Calculations on SrPt₂P₂ in P4/nmm with r2SCAN yield a strontium 4d density of states at the Fermi energy per eV per strontium atom of 0.42, a platinum 5d density of states at the Fermi energy per eV per platinum atom of 0.60 and a phosphorus 3p density of states at the Fermi energy per eV per phosphorus atom of 0.58. With r2SCAN, we obtain for ZrScRh₁₀ in C2/m (-2.25% uniaxial strain along [100], other dimensions held) a min. optical phonon freq. at Γ (imag. as negative) of 93.73 cm-1. Calculations on Ti3Ta2C4 in C2/m with r2SCAN yield a formation energy of -0.88 eV per atom. Calculations on rubidium in I4₁/amd with vdW-DF yield a DOS within ~0.2 eV of EF of 0.620 states/eV per atom, a mean Fermi speed of 7.666 10⁵ m/s and an energy relative to bcc of 175.8 meV per atom. With r2SCAN, we obtain for Na₂CaSnCl₆ in R3 (remark: without LO-TO splitting) a top zone-centre optical mode of 232 cm-1. With r²SCAN+rVV10, we obtain for vacancy-ordered double perovskite cesium hexabromoplatinate (at 300 K) a cubic anharmonic force as a percentage of the harmonic force at classical thermal displacements of 22, a percent of heat-carrying phonon scattering due to four-phonon processes of 14 and a Wigner coherence term as a percentage of total κL of 11. With PET-OMat-S (machine-learned potential), we obtain for WAu₃ in Pmmn a volume per atom of 17.3 Å^3/atom. With PBEsol, we obtain for Pd₂Au₂AgCu₂ in C2/m a volume per atom of 14.7 Å^3/atom. With PET-OMat-S (machine-learned potential), we obtain for Sc₄AlGa₃ in Cm a GH of 30.89 GPa, a Hill-averaged Young's modulus of 79.90 GPa, a highest Γ-point phonon frequency of the simulation cell of 328.8 cm-1, a Poisson's ratio (Hill) of 0.293, a longitudinal acoustic velocity (polycrystalline average) of 4.955 km s⁻¹ and a vt (polycrystal) of 2.679 km s⁻¹. With r2SCAN, we obtain for AgBiSiSe₄ in I-4 a theoretical density of 5.625 g/cm³, a nearest-neighbor distance averaged over all atoms of 2.428 angstrom, an a of 5.838 angstrom, a c lattice constant of 11.45 angstrom and a ⟨d⟩ from the Bi site to its 4 NNs of 2.848 angstrom. Calculations on KIn₂ClBr₂ (1 1 0) in I4/mmm (12.9 Å film) with r2SCAN yield a surface electron affinity of 2.33 eV. With r2SCAN, we obtain for La₆AgIn₅ in Cmmm an EFG Vzz (Ag) of 0.53 ×10²¹ V/m² and a ηQ(Ag) of 0.44. Calculations on Nb₅Pt₄Zn in P4/mmm with r2SCAN yield a ρλ along the worst axis of 21.2 ×10⁻¹⁶ Ω m². Calculations on KBe₂GaF₈ in C2/m with r2SCAN yield a calculated smallest direct band-gap energy Eg,dir of 7.23 eV. Calculations on Ti₃SnO₇ in P2₁/m with r²SCANh yield a net magnetic moment μ of 0.00 Bohr magnetons per atom. With r2SCAN, we obtain for thorium oxytelluride (0 0 1) in P4/nmm an E_vac − E_VBM of 5.85 eV.